{"compound": "DyAsS", "space_group": "#62", "system": "p-type carriers", "method": "HSE06 hybrid DFT", "Seebeck coefficient at 600 K and a carrier concentration of 1e+18 cm⁻³ [uV/K]": -61, "Seebeck coefficient at 600 K and a carrier concentration of 1e+19 cm⁻³ [uV/K]": -6, "Seebeck coefficient at 600 K and a carrier concentration of 1e+20 cm⁻³ [uV/K]": 45}
{"compound": "CaPb3", "space_group": "Pm-3m", "system": "electrons", "method": "r2SCAN + spin-orbit coupling", "remark": "The undoped crystal's own electrons and holes change the coefficient by 10 μV/K or more up to 10²⁰ per cm³ at 300 K, up to 10²¹ at 600 K and up to 10²¹ at 900 K, and the second set's often at heavier doping and lower temperature too. Those values hang on the overlap, and on giving electrons and holes the same relaxation time. r2SCAN can close a real gap. HSE06 gives these bands no gap", "Seebeck coefficient at 600 K and a carrier concentration of 1e+18 cm⁻³ [uV/K]": -27, "Seebeck coefficient at 600 K and a carrier concentration of 1e+19 cm⁻³ [uV/K]": -28, "Seebeck coefficient at 600 K and a carrier concentration of 1e+20 cm⁻³ [uV/K]": -30, "Seebeck coefficient at 600 K and a carrier concentration of 1e+21 cm⁻³ [uV/K]": -46}
{"compound": "sulphotsumoite (Bi3Te2S)", "system": "electron carriers", "method": "HSE06 + spin-orbit coupling", "Seebeck coefficient at 600 K and a carrier concentration of 1e+20 cm⁻³ [uV/K]": -45}
{"compound": "VCaF7", "space_group": "#11", "system": "p-type carriers", "method": "r2SCAN + spin-orbit coupling", "remark": "The holes are so heavy that they may hop rather than move in bands, which the calculation assumes", "Seebeck coefficient at 600 K and a carrier concentration of 1e+18 cm⁻³ [uV/K]": 844, "Seebeck coefficient at 600 K and a carrier concentration of 1e+19 cm⁻³ [uV/K]": 646, "Seebeck coefficient at 600 K and a carrier concentration of 1e+20 cm⁻³ [uV/K]": 447, "Seebeck coefficient at 600 K and a carrier concentration of 1e+21 cm⁻³ [uV/K]": 250}
{"compound": "AuSm3O6", "space_group": "#2", "system": "electron carriers", "method": "HSE06 hybrid DFT", "Seebeck coefficient at 600 K and a carrier concentration of 1e+18 cm⁻³ [uV/K]": -692, "Seebeck coefficient at 600 K and a carrier concentration of 1e+19 cm⁻³ [uV/K]": -493, "Seebeck coefficient at 600 K and a carrier concentration of 1e+20 cm⁻³ [uV/K]": -295, "Seebeck coefficient at 600 K and a carrier concentration of 1e+21 cm⁻³ [uV/K]": -102}
{"compound": "K3ReO2C4N4", "space_group": "#2", "system": "p-type carriers", "method": "r2SCAN + spin-orbit coupling", "remark": "The holes are so heavy that they may hop rather than move in bands, which the calculation assumes", "Seebeck coefficient at 600 K and a carrier concentration of 1e+18 cm⁻³ [uV/K]": 776, "Seebeck coefficient at 600 K and a carrier concentration of 1e+19 cm⁻³ [uV/K]": 577, "Seebeck coefficient at 600 K and a carrier concentration of 1e+20 cm⁻³ [uV/K]": 378, "Seebeck coefficient at 600 K and a carrier concentration of 1e+21 cm⁻³ [uV/K]": 169}
{"compound": "PdMgY2O6", "space_group": "#14", "system": "electron carriers", "method": "HSE06 + spin-orbit coupling", "Seebeck coefficient at 600 K and a carrier concentration of 1e+18 cm⁻³ [uV/K]": -763, "Seebeck coefficient at 600 K and a carrier concentration of 1e+19 cm⁻³ [uV/K]": -564, "Seebeck coefficient at 600 K and a carrier concentration of 1e+20 cm⁻³ [uV/K]": -367, "Seebeck coefficient at 600 K and a carrier concentration of 1e+21 cm⁻³ [uV/K]": -176}
{"compound": "SnIn2CdAs4", "space_group": "#121", "system": "p-type carriers", "method": "HSE06 + spin-orbit coupling", "Seebeck coefficient at 600 K and a carrier concentration of 1e+18 cm⁻³ [uV/K]": 274, "Seebeck coefficient at 600 K and a carrier concentration of 1e+19 cm⁻³ [uV/K]": 342, "Seebeck coefficient at 600 K and a carrier concentration of 1e+20 cm⁻³ [uV/K]": 175, "Seebeck coefficient at 600 K and a carrier concentration of 1e+21 cm⁻³ [uV/K]": 74}
{"compound": "HfNiSi", "space_group": "Pnma", "system": "electrons", "method": "r2SCAN + spin-orbit coupling", "remark": "The undoped crystal's own electrons and holes change the coefficient by 10 μV/K or more up to 10²¹ per cm³ at 300 K, up to 10²¹ at 600 K and up to 10²¹ at 900 K, and the second set's often at heavier doping and lower temperature too. Those values hang on the overlap, and on giving electrons and holes the same relaxation time. HSE06 gives these bands no gap", "Seebeck coefficient at 600 K and a carrier concentration of 1e+18 cm⁻³ [uV/K]": -48, "Seebeck coefficient at 600 K and a carrier concentration of 1e+19 cm⁻³ [uV/K]": -49, "Seebeck coefficient at 600 K and a carrier concentration of 1e+20 cm⁻³ [uV/K]": -57, "Seebeck coefficient at 600 K and a carrier concentration of 1e+21 cm⁻³ [uV/K]": -91}
{"compound": "lanarkite (dilead oxide sulfate)", "system": "p-type carriers", "method": "r2SCAN + spin-orbit coupling", "Seebeck coefficient at 600 K and a carrier concentration of 1e+18 cm⁻³ [uV/K]": 777, "Seebeck coefficient at 600 K and a carrier concentration of 1e+19 cm⁻³ [uV/K]": 578, "Seebeck coefficient at 600 K and a carrier concentration of 1e+20 cm⁻³ [uV/K]": 380, "Seebeck coefficient at 600 K and a carrier concentration of 1e+21 cm⁻³ [uV/K]": 184}
{"compound": "YSrSi4N7", "space_group": "#186", "system": "electron carriers", "method": "r2SCAN + spin-orbit coupling", "Seebeck coefficient at 600 K and a carrier concentration of 1e+18 cm⁻³ [uV/K]": -505, "Seebeck coefficient at 600 K and a carrier concentration of 1e+19 cm⁻³ [uV/K]": -312, "Seebeck coefficient at 600 K and a carrier concentration of 1e+20 cm⁻³ [uV/K]": -154, "Seebeck coefficient at 600 K and a carrier concentration of 1e+21 cm⁻³ [uV/K]": -66}
{"compound": "GaNi2Zr2Sb", "space_group": "#122", "system": "electron carriers", "method": "r2SCAN + spin-orbit coupling", "remark": "The undoped crystal's own electrons and holes change the coefficient by 10 μV/K or more up to 10¹⁸ per cm³ at 600 K and up to 10¹⁹ at 900 K, and the second set's often at heavier doping and lower temperature too. Those values hang on the gap, and on giving electrons and holes the same relaxation time. HSE06 gives these bands a gap of 0.71 eV", "Seebeck coefficient at 600 K and a carrier concentration of 1e+18 cm⁻³ [uV/K]": -582, "Seebeck coefficient at 600 K and a carrier concentration of 1e+19 cm⁻³ [uV/K]": -464, "Seebeck coefficient at 600 K and a carrier concentration of 1e+20 cm⁻³ [uV/K]": -269, "Seebeck coefficient at 600 K and a carrier concentration of 1e+21 cm⁻³ [uV/K]": -99}